DFT-r2SCAN predicts that La2Ir2In (P4/mbm) has a ⟨q$_{Bader}$⟩(La) of 1.45 e, a ⟨q$_{Bader}$⟩(Ir) of -1.38 e and a ⟨q$_{Bader}$⟩(In) of -0.13 e.
DFT-r2SCAN gives the (10-3) surface of V6SiC3 (P21/m) a surface energy per unit area of 2.39 J/m2.
DFT-r2SCAN predicts that Co in place of Pt at the interface of PtSi(110) on Si(111) (1.3×10¹⁴ per cm²) (remark: an idealized interface; this method failed its lab check) has an electron Schottky barrier height of 0.44 eV and a p-type SBH of 0.33 eV.
DFT-r2SCAN predicts that the NiAs-type IrSb (0001) surface (Sb termination above Ir) has a work function Φ of 4.77 eV.
DFT-r2SCAN gives LaFeSn3 (I4mm) a nearest-neighbour Fe–Sn distance of 2.49 Å and a nearest-neighbour La–Fe distance of 3.37 Å.
Boltzmann equation in r2SCAN+rVV10 gives Ge$_{2}$Te$_{3}$ (P$\bar{3}$1m) a fractional contribution of intermode tunnelling to κ$_{ph}$ at T = 300 K from the phonon Boltzmann equation in r2SCAN of 6.27 % and a mean phonon Γ/ω (r2SCAN+vdW, 300 K) of 2.5 %.
DFT-HSE06 predicts that Ge5S3Se6Te (P3m1) has a computed band gap of 0.00 eV.
DFT-r2SCAN predicts that LiCaGe$_{2}$ (Pnma) has a 11 component of the elastic stiffness tensor in Voigt notation of 66.1 GPa, a 12 component of the elastic stiffness tensor in Voigt notation of 19.0 GPa, a 13 component of the elastic stiffness tensor in Voigt notation of 30.1 GPa, a 22 component of the elastic stiffness tensor in Voigt notation of 140 GPa, a 23 component of the elastic stiffness tensor in Voigt notation of 22.6 GPa and a 33 component of the elastic stiffness tensor in Voigt notation of 81.6 GPa.
r2SCAN + SOC predicts that electrons in Ba2GaSnP (P21/m) (remark: The undoped crystal's own electrons and holes change the coefficient by 10 μV/K or more up to 10¹⁹ per cm³ at 300 K, up to 10²⁰ at 600 K and up to 10²⁰ at 900 K, and the second set's often at heavier doping and lower temperature too. Those values, of which some even have their sign reversed, hang on the gap, and on giving electrons and holes the same relaxation time. r2SCAN usually makes a gap too narrow. HSE06 gives these bands a gap of 0.25 eV) has a S at carrier concentration 1e+18 cm⁻³ and T = 900 K of 25 uV/K, a S at carrier concentration 1e+19 cm⁻³ and T = 900 K of 17 uV/K, a S at carrier concentration 1e+20 cm⁻³ and T = 900 K of -61 uV/K and a S at carrier concentration 1e+21 cm⁻³ and T = 900 K of -95 uV/K.
r2SCAN+rVV10 predicts that C13H19NO4 (P21) has a bulk modulus of 16 GPa.
DFT-r2SCAN gives CdIr$_{2}$Sn$_{2}$ (P$\bar{3}$m1) ((0001) in-plane biaxial strain of +1%) a wavenumber of the lowest-lying optical phonon at the Brillouin zone centre (negative if imaginary) of 68.69 cm^-1.
DFT-r2SCAN gives Nd$_{2}$Fe$_{15}$Co$_{2}$ (R$\bar{3}$m) a Nd 5d partial density of states at the Fermi level per eV per Nd atom of 0.43, a Fe 3d partial density of states at the Fermi level per eV per Fe atom of 0.52 and a Co 3d partial density of states at the Fermi level per eV per Co atom of 0.39.
DFT-HSE06 gives NaRh(CO$_{3}$)$_{2}$ (R$\bar{3}$) a computed band gap of 3.91 eV.
DFT-PBEsol gives W$_{2}$PtIr (Amm2) a wavenumber of the lowest-lying optical phonon at the Brillouin zone centre (negative if imaginary) of 82.38 cm^-1, a dimensionless electron–phonon coupling λ$_{el}$-ph of 0.609 and an electron mean free path at 300 K of 3.030 nm.
DFT-r2SCAN gives TmAuAl (Pnma) an interband contribution to ε$_{2}$ at 0.5 eV of 50, an interband contribution to ε$_{2}$ at 0.75 eV of 35, an interband contribution to ε$_{2}$ at 1 eV of 35, an interband contribution to ε$_{2}$ at 1.25 eV of 28, an interband contribution to ε$_{2}$ at 1.5 eV of 23 and an interband contribution to ε$_{2}$ at 2 eV of 18.
DFT-r2SCAN predicts that MgAu$_{12}$In$_{3}$ (P4/mmm) has an interband contribution to ε$_{2}$ at 3 eV of 7.2 and an interband contribution to ε$_{2}$ at 5 eV of 4.7.
DFT-r2SCAN gives LaCoGeSi$_{2}$ (I4mm) a Fermi-level density of states of 0.36 per eV per atom.
DFT-r2SCAN predicts that TiPdAs (Pnma) has a Bader volume averaged over Ti sites of 10.9 Å³, a Bader volume averaged over Pd sites of 17.2 Å³ and a Bader volume averaged over As sites of 19.0 Å³.
DFT-r2SCAN predicts that Ti$_{6}$PtTe$_{2}$ (P$\bar{6}$2m) (remark: metallic, and in good metals electrons carry most of the heat) has a κ$_{el}$ at 300 K from the Wiedemann–Franz relation of 12 W/m-K, a B/G ratio of 2.26, a compressional wave velocity of 5.30 km/s, a transverse acoustic velocity of 2.80 km/s, an average speed of sound of 3.13 km/s, a T$_{D}$ of 355 K and a lower limit of lattice thermal conductivity of 0.88 W/m-K.
r2SCAN+rVV10 predicts that RuTl2Cl4F2 (C2/m) has an electron effective mass m$_{e}$* along the b direction of 8.5 m_0 and a conduction-band effective mass at 22° from [101] of 10 m_0.
DFT-HSE06 predicts that CdMnCl4 (R-3m) has a computed direct gap E$_{g}$^dir of 4.48 eV.
r2SCAN+rVV10 gives FrAlP$_{2}$S$_{7}$ (C2) an energy above the ground-state hull of 0.0 meV per atom, a mass density of 3.18 g/cc and a formation energy E$_{f}$ calculated with spin–orbit coupling (SOC) of -0.773 eV atom⁻¹.
r2SCAN+rVV10 gives amorphous 81.8Ta$_{2}$O$_{5}$-18.2SiO$_{2}$ (mol%) (remark: a learned potential made the glass) a specific heat capacity in the harmonic approximation at 100 K of 0.132 J g⁻¹ K⁻¹, a specific heat capacity in the harmonic approximation at 150 K of 0.193 J g⁻¹ K⁻¹, a specific heat capacity in the harmonic approximation at 200 K of 0.240 J g⁻¹ K⁻¹, a specific heat capacity in the harmonic approximation at 250 K of 0.277 J g⁻¹ K⁻¹, a specific heat capacity in the harmonic approximation at 300 K of 0.305 J g⁻¹ K⁻¹ and a specific heat capacity in the harmonic approximation at 400 K of 0.343 J g⁻¹ K⁻¹.
DFT-r2SCAN predicts that YAu$_{2}$Al$_{2}$ (P4/nmm) has an interband contribution to ε$_{2}$ at 0.5 eV of 53, an interband contribution to ε$_{2}$ at 0.75 eV of 31, an interband contribution to ε$_{2}$ at 1 eV of 26, an interband contribution to ε$_{2}$ at 1.25 eV of 23, an interband contribution to ε$_{2}$ at 1.5 eV of 19 and an interband contribution to ε$_{2}$ at 2 eV of 11.